We ran r2SCAN+U on Ce5Cu2Th2O16 (space group Fddd) and found that its volume of the unit cell is 2674 Å³ and its number of formula units Z is 8.

When NaSiBO₄ (space group Pc, monoclinic) is calculated with PBE, the unit cell volume (Z = 2) is 155.5 Å³.

When CsBrF₆ (space group R3̄m, rhombohedral) is calculated with SevenNet-l3i5 (machine-learned potential), the cell volume V (hexagonal axes, 24 atoms) is 481.2 Å³.

When B₈O₃S₆ (space group C2, monoclinic) is calculated with r2SCAN+rVV10, the volume of the unit cell is 1436 Å³ and the number of formula units Z is 6.

We ran HSE06 on Sr₆AsP₂At₃ (space group C2/m, monoclinic) and found that its unit-cell volume (24 atoms) is 875.2 Å³.

When BPH₄ (space group P3₁, trigonal) is calculated with r2SCAN+rVV10, the unit cell volume (Z = 3) is 205.0 Å³.

We ran HSE06 on Ca₄YO(BO₃)₃ (space group Cm, monoclinic) and found that its volume of the unit cell (Z = 2) is 447.1 Å³ and its volume per atom is 12.42 Å³.

When HfRuCuSi₂ (space group I4̄m2, tetragonal) is calculated with r2SCAN, the cell volume V (10 atoms) is 145.1 Å³ and the volume per atom is 14.51 Å³.